With r2SCAN+SOC, we obtain for free holes in platinum antimonide Pt₃Sb (I4/mmm) (remark: The undoped crystal's own electrons and holes change the coefficient by 10 μV/K or more up to 10²¹ per cm³ at 300 K, up to 10²¹ at 600 K and up to 10²¹ at 900 K, and the second set's often at heavier doping and lower temperature too. Those values, of which some even have their sign reversed, hang on the overlap, and on giving electrons and holes the same relaxation time. HSE06 gives these bands no gap) a Seebeck coefficient (1e+18 cm⁻³ doping, 600 K) of -8 μV K⁻¹, a Seebeck coefficient (1e+19 cm⁻³ doping, 600 K) of -8 μV K⁻¹, a Seebeck coefficient (1e+20 cm⁻³ doping, 600 K) of -8 μV K⁻¹ and a Seebeck coefficient (1e+21 cm⁻³ doping, 600 K) of 0 μV K⁻¹.
With r2SCAN+SOC, we obtain for n-type conduction in beta-zinc tetraborate a Seebeck coefficient (1e+18 cm⁻³ doping, 600 K) of -537 μV K⁻¹, a Seebeck coefficient (1e+19 cm⁻³ doping, 600 K) of -340 μV K⁻¹, a Seebeck coefficient (1e+20 cm⁻³ doping, 600 K) of -159 μV K⁻¹ and a Seebeck coefficient (1e+21 cm⁻³ doping, 600 K) of -57 μV K⁻¹.
With HSE06+SOC, we obtain for electrons in KSc2F7 (Cmmm) a Seebeck coefficient (1e+18 cm⁻³ doping, 600 K) of -727 μV K⁻¹, a Seebeck coefficient (1e+19 cm⁻³ doping, 600 K) of -529 μV K⁻¹, a Seebeck coefficient (1e+20 cm⁻³ doping, 600 K) of -332 μV K⁻¹ and a Seebeck coefficient (1e+21 cm⁻³ doping, 600 K) of -152 μV K⁻¹.
Calculations on free holes in AgCuCdSiTe₄ (I4̄) with r2SCAN+SOC (remark: The undoped crystal's own electrons and holes change the coefficient by 10 μV/K or more up to 10¹⁸ per cm³ at 600 K and up to 10¹⁹ at 900 K, and the second set's often at heavier doping and lower temperature too. Those values, of which some even have their sign reversed, hang on the gap, and on giving electrons and holes the same relaxation time. r2SCAN usually makes a gap too narrow. HSE06 gives these bands a gap of 0.96 eV) yield a Seebeck coefficient (1e+18 cm⁻³ doping, 600 K) of 505 μV K⁻¹, a Seebeck coefficient (1e+19 cm⁻³ doping, 600 K) of 355 μV K⁻¹, a Seebeck coefficient (1e+20 cm⁻³ doping, 600 K) of 177 μV K⁻¹ and a Seebeck coefficient (1e+21 cm⁻³ doping, 600 K) of 76 μV K⁻¹.
With r2SCAN+SOC, we obtain for free holes in aluminum sulfide Al₇S₁₀ (R32) a Seebeck coefficient (1e+18 cm⁻³ doping, 600 K) of 744 μV K⁻¹, a Seebeck coefficient (1e+19 cm⁻³ doping, 600 K) of 545 μV K⁻¹, a Seebeck coefficient (1e+20 cm⁻³ doping, 600 K) of 346 μV K⁻¹ and a Seebeck coefficient (1e+21 cm⁻³ doping, 600 K) of 149 μV K⁻¹.
Calculations on free holes in CuAu-ordered copper aluminum selenide (P4̄m2) with HSE06+SOC yield a Seebeck coefficient (1e+18 cm⁻³ doping, 600 K) of 611 μV K⁻¹, a Seebeck coefficient (1e+19 cm⁻³ doping, 600 K) of 415 μV K⁻¹, a Seebeck coefficient (1e+20 cm⁻³ doping, 600 K) of 237 μV K⁻¹ and a Seebeck coefficient (1e+21 cm⁻³ doping, 600 K) of 99 μV K⁻¹.